Simulation summary

Within DFT (r2SCAN), tetragonal KGaSiS4 in I-4 is found to have a unit cell volume (14 atoms) of 348.6 Å³.

tetragonal ErTeF in P4/nmm was studied in DFT (PBEsol), where its unit cell volume (6 atoms) equals 119.7 Å³.

Within DFT (PBEsol), trigonal TaNbWC3 in P3m1 is found to have a unit cell volume of 64.24 Å³ and a number of atoms in the cell of 6.

cubic CaMgZnAl in F-43m was studied in DFT (r2SCAN), where its unit cell volume equals 337.3 Å³ and its number of formula units Z equals 4.